crystal	symmetry	theory	result
monoclinic H6 Li4 Zn1	Cc	r2SCAN meta-GGA	average QTAIM charge of Li 0.88 e; average QTAIM charge of Zn 0.53 e; average QTAIM charge of H -0.68 e
orthorhombic As2 Au1 Gd1	Pnma	r2SCAN meta-GGA	average QTAIM charge of Gd 1.67 e; average QTAIM charge of Au -0.29 e; average QTAIM charge of As -0.69 e
orthorhombic Ag5 Bi1 Se4	Immm	r2SCAN meta-GGA	average QTAIM charge of Ag 0.33 e; average QTAIM charge of Bi 1.15 e; average QTAIM charge of Se -0.70 e
tetragonal As1 Ca4 Sn1	P4/mmm	r2SCAN meta-GGA	average QTAIM charge of Ca 1.32 e; average QTAIM charge of Sn -2.85 e; average QTAIM charge of As -2.43 e
trigonal As2 Ho1 O6 Tl3	P-3m1	r2SCAN meta-GGA	average QTAIM charge of Tl 0.72 e; average QTAIM charge of Ho 2.26 e; average QTAIM charge of As 1.70 e; average QTAIM charge of O -1.31 e
monoclinic Ge2 K1 Lu1 O6	C2/c	r2SCAN meta-GGA	average QTAIM charge of K 0.85 e; average QTAIM charge of Lu 2.25 e; average QTAIM charge of Ge 2.49 e; average QTAIM charge of O -1.35 e
TaMo3	Immm	r2SCAN meta-GGA	average QTAIM charge of Ta 0.61 e; average QTAIM charge of Mo -0.20 e
cubic Co1 Ga1 Ir1 Mn1	F-43m	r2SCAN meta-GGA	average QTAIM charge of Mn 0.81 e; average QTAIM charge of Co 0.04 e; average QTAIM charge of Ir -1.37 e; average QTAIM charge of Ga 0.52 e
Li3N-type Na3N	-	r2SCAN meta-GGA	average QTAIM charge of Na 0.74 e; average QTAIM charge of N -2.22 e
orthorhombic Co1 Ga2 Ni5	Pbam	r2SCAN meta-GGA	average QTAIM charge of Co 0.11 e; average QTAIM charge of Ni -0.19 e; average QTAIM charge of Ga 0.42 e
monoclinic C3H9ClN2O2	P21	r2SCAN+rVV10	average QTAIM charge of C 0.80 e; average QTAIM charge of H 0.36 e; average QTAIM charge of O -1.22 e; average QTAIM charge of N -1.23 e; average QTAIM charge of Cl -0.76 e
tetragonal Bi4 Pd3 Pt1 Sr2	P-4m2	r2SCAN+rVV10	average QTAIM charge of Sr 1.44 e; average QTAIM charge of Pd -0.68 e; average QTAIM charge of Pt -1.00 e; average QTAIM charge of Bi 0.04 e